* PdCu3Ga3 [P63/m]: r²SCAN distance to the convex hull 61 meV atom⁻¹, cohesive energy per atom 3.68 eV/atom, DOS at EF 0.23 per eV per atom, γ_bare 3.85 mJ/(mol K²), mass per unit volume 8.92 g/cm^3
* Ca₅Ge₃F [#140]: r²SCAN distance to the convex hull 0.0 meV atom⁻¹, cohesive energy per atom 3.87 eV/atom, DOS at EF 0.41 per eV per atom, γ_bare 8.82 mJ/(mol K²), mass per unit volume 3.36 g/cm^3
* CoFe₆Si [#123]: r²SCAN distance to the convex hull 29 meV atom⁻¹, cohesive energy per atom 4.82 eV/atom, DOS at EF 0.53 per eV per atom, γ_bare 9.92 mJ/(mol K²), mass per unit volume 7.68 g/cm^3
* In₂PtMg [#63]: r²SCAN distance to the convex hull 14 meV atom⁻¹, cohesive energy per atom 3.59 eV/atom, DOS at EF 0.35 per eV per atom, γ_bare 3.28 mJ/(mol K²), mass per unit volume 9.00 g/cm^3, E_form (SOC) -0.531 eV/atom